DFT results

| Crystal | Space group | Functional | Result |
|---|---|---|---|
| ZrHf2O6 | Cm | MACE-MPA-0 (machine-learned potential) | cell volume V (18 atoms) 240.3 Å³; volume per atom 13.35 Å³ |
| ScB2P3 | No. 63 | rev-vdW-DF2 | cell volume V 360.7 Å³; number of atoms in the cell 24; volume per atom 15.03 Å³ |
| Y5Si3 | No. 193 | revTPSS | volume of the unit cell (Z = 2) 388.8 Å³ |
| layered perovskite Sr2MoO4 | I4/mmm | GGA-PBEsol | unit cell volume 192.4 Å³; number of atoms in the cell 14 |
| AlGa3O4F4 | No. 156 | HSE06+D3(BJ) | volume of the conventional unit cell 134.4 Å³; number of formula units Z 1; volume per atom 11.20 Å³ |
| La6NiI10 | No. 2 | r²SCAN+rVV10 | unit cell volume 700.4 Å³; number of formula units Z 1 |
| Cu2Te2Se | C2/m | GGA-PBEsol | conventional cell volume 212.9 Å³; number of atoms in the cell 10 |
| Cd3BPO7 | No. 8 | GGA-PBEsol | cell volume (48 atoms) 631.2 Å³; volume per atom 13.15 Å³ |
| Ir (iridium) | No. 63 | HSE | volume of the conventional unit cell (4 atoms) 56.11 Å³ |
| BaSrPtZn | No. 38 | r²SCAN | volume of the conventional unit cell 245.0 Å³; number of atoms in the cell 8; volume per atom 30.63 Å³ |
| UNpO5 | No. 15 | r²SCAN+U | unit cell volume (Z = 4) 451.9 Å³; volume per atom 16.14 Å³ |
| Nb4NiP | No. 124 | GGA-PBEsol | cell volume V 183.1 Å³; number of formula units Z 2 |
| La4Mn2P2O5 | R-3m | GGA-PBE | unit cell volume (hexagonal axes, Z = 3) 686.8 Å³ |
| MgRuIrAl | F-43m | PET-OMat-S (machine-learned potential) | unit cell volume (Z = 4) 228.3 Å³; volume per atom 14.27 Å³ |
| CsKLi2Te2 | No. 164 | PBEsol+D3(BJ) | unit cell volume 179.3 Å³; number of formula units Z 1 |
| SrCaMo2O8 | No. 82 | PET-OMat-S (machine-learned potential) | unit cell volume (24 atoms) 343.2 Å³ |
| ScCu3Ga2 | No. 164 | r²SCAN | unit cell volume 87.36 Å³; number of formula units Z 1 |
| SrCuO2 | Cmcm | r²SCAN | unit cell volume 228.0 Å³; number of formula units Z 4 |
| Ca2LaTaO6 | I4/m | GGA-PBEsol | unit-cell volume (20 atoms) 286.2 Å³ |
| bcc Sn | Im-3m | r²SCAN | volume of the unit cell 53.68 Å³; number of atoms in the cell 2; volume per atom 26.84 Å³ |
| Pb2ZrTiO6 (lead zirconate titanate 50/50) | No. 25 | GGA-PBE | unit cell volume 144.2 Å³; number of atoms in the cell 10 |
| YZrMnAl3 | P63mc | r²SCAN | cell volume V 225.8 Å³; number of formula units Z 2; volume per atom 18.82 Å³ |
| CsAgO2 | No. 47 | GGA-PBEsol | volume of the unit cell 76.42 Å³; number of formula units Z 1; volume per atom 19.11 Å³ |
| BaAu2TiTe4 | No. 23 | HSE | unit cell volume (16 atoms) 545.2 Å³; volume per atom 34.07 Å³ |